First-principles data

We ran r2SCAN+rVV10 with HSE06 band edges on monolayer WSeTe stacked on monolayer PtS2 and found that its electron barrier from the lower sheet into the upper is 0.986 eV. When monolayer TiNBr stacked on monolayer HfNCl is calculated with r2SCAN+rVV10 with HSE06 band edges, the electron barrier from the lower sheet into the upper is -1.26 eV. We ran r2SCAN+rVV10 with HSE06 band edges on MoSeS on WSTe (remark: unreliable, as it has next to no gap) and found that its electron barrier from the lower sheet into the upper is -1.14 eV. When monolayer BiOCl stacked on monolayer SbI3 is calculated with r2SCAN+rVV10 with HSE06 band edges, the electron barrier from the lower sheet into the upper is -0.639 eV. When monolayer MoSSe stacked on monolayer MoSe2 is calculated with r2SCAN+rVV10 with HSE06 band edges, the electron barrier from the lower sheet into the upper is 0.175 eV. When monolayer Mo0.5W0.5S2 stacked on monolayer MoTe2 is calculated with r2SCAN+rVV10 with HSE06 band edges, the electron barrier from the lower sheet into the upper is -0.240 eV. When monolayer Mo0.5W0.5Se2 stacked on monolayer WSe2 is calculated with r2SCAN+rVV10 with HSE06 band edges, the electron barrier from the lower sheet into the upper is -0.143 eV. When monolayer Mo0.25W0.75Se2 stacked on monolayer PtSeS is calculated with r2SCAN+rVV10 with HSE06 band edges, the electron barrier from the lower sheet into the upper is 0.905 eV. When monolayer WSSe stacked on monolayer HfS2 is calculated with r2SCAN+rVV10 with HSE06 band edges, the electron barrier from the lower sheet into the upper is 1.521 eV. When monolayer MoSTe stacked on monolayer WTeS is calculated with r2SCAN+rVV10 with HSE06 band edges, the electron barrier from the lower sheet into the upper is 1.03 eV. We ran r2SCAN+rVV10 with HSE06 band edges on monolayer PbO stacked on monolayer SnSe and found that its electron barrier from the lower sheet into the upper is 1.19 eV. When monolayer WSe2 stacked on monolayer GaSe is calculated with r2SCAN+rVV10 with HSE06 band edges, the electron barrier from the lower sheet into the upper is -0.168 eV.